According to r2SCAN + SOC, monoclinic Na3CuSnSe4 in P21/c has a valence spin splitting of 0.00 meV, a valence spin splitting coefficient α of 0.00 eV Å, a conduction spin splitting of 0.00 meV and a conduction spin splitting coefficient α of 0.00 eV Å. At the r2SCAN + SOC level, monoclinic Cs2BaI4 in C2/m shows a valence spin splitting of 0.00 meV, a valence spin splitting coefficient α of 0.00 eV Å, a conduction spin splitting of 0.00 meV and a conduction spin splitting coefficient α of 0.00 eV Å. According to r2SCAN + SOC, K2AuP in Cmcm has a valence spin splitting of 0.00 meV, a valence spin splitting coefficient α of 0.00 eV Å, a conduction spin splitting of 0.00 meV and a conduction spin splitting coefficient α of 0.00 eV Å. According to r2SCAN + SOC, triclinic CaBiVO5 in P-1 has a valence spin splitting of 0.00 meV, a valence spin splitting coefficient α of 0.00 eV Å, a conduction spin splitting of 0.00 meV and a conduction spin splitting coefficient α of 0.00 eV Å. According to r2SCAN + SOC, monoclinic In2MoO4(TeO3)2 in P21/c has a valence spin splitting of 0.00 meV, a valence spin splitting coefficient α of 0.00 eV Å, a conduction spin splitting of 0.00 meV and a conduction spin splitting coefficient α of 0.00 eV Å. At the r2SCAN + SOC level, trigonal Ba2SrSi6O12N2 in P-3 shows a valence spin splitting of 0.00 meV, a valence spin splitting coefficient α of 0.00 eV Å, a conduction spin splitting of 0.00 meV and a conduction spin splitting coefficient α of 0.00 eV Å. At the r2SCAN + SOC level, trigonal BaPaTaS6 in P-31c shows a valence spin splitting of 0.00 meV, a valence spin splitting coefficient α of 0.00 eV Å, a conduction spin splitting of 0.00 meV and a conduction spin splitting coefficient α of 0.00 eV Å. According to r2SCAN + SOC, monoclinic LaSe2 in P21/c has a valence spin splitting of 0.00 meV, a valence spin splitting coefficient α of 0.00 eV Å, a conduction spin splitting of 0.00 meV and a conduction spin splitting coefficient α of 0.00 eV Å. According to r2SCAN + SOC, CsAgHfSe3 in P21/m has a valence spin splitting of 0.00 meV, a valence spin splitting coefficient α of 0.00 eV Å, a conduction spin splitting of 0.00 meV and a conduction spin splitting coefficient α of 0.00 eV Å. According to r2SCAN + SOC, orthorhombic KBi(SO4)Cl2 in P212121 has a valence spin splitting of 0.00 meV and a conduction spin splitting of 37 meV. According to r2SCAN + SOC, orthorhombic YTeCl in Pmmn has a valence spin splitting of 0.00 meV, a valence spin splitting coefficient α of 0.00 eV Å, a conduction spin splitting of 0.00 meV and a conduction spin splitting coefficient α of 0.00 eV Å. At the r2SCAN + SOC level, monoclinic C3H10I3NO3Pb in C2 shows a valence spin splitting of 53 meV, a conduction spin splitting of 10 meV and a conduction spin splitting coefficient α of 0.29 eV Å. At the r2SCAN + SOC level, trigonal Ba3HfTi2O9 in P-3m1 shows a valence spin splitting of 0.00 meV, a valence spin splitting coefficient α of 0.00 eV Å, a conduction split off energy of 0.057 eV, a conduction spin splitting of 0.00 meV and a conduction spin splitting coefficient α of 0.00 eV Å. According to r2SCAN + SOC, triclinic C16H16F3NO4 in P-1 has a valence spin splitting of 0.00 meV, a valence spin splitting coefficient α of 0.00 eV Å, a conduction spin splitting of 0.00 meV and a conduction spin splitting coefficient α of 0.00 eV Å. According to r2SCAN + SOC, monoclinic Zn3(PO4)2·H2O in P21/c has a valence spin splitting of 0.00 meV, a valence spin splitting coefficient α of 0.00 eV Å, a conduction spin splitting of 0.00 meV and a conduction spin splitting coefficient α of 0.00 eV Å. According to r2SCAN + SOC, rhombohedral HgNiF6 in R-3 has a valence spin splitting of 0.00 meV, a valence spin splitting coefficient α of 0.00 eV Å, a conduction spin splitting of 0.00 meV and a conduction spin splitting coefficient α of 0.00 eV Å.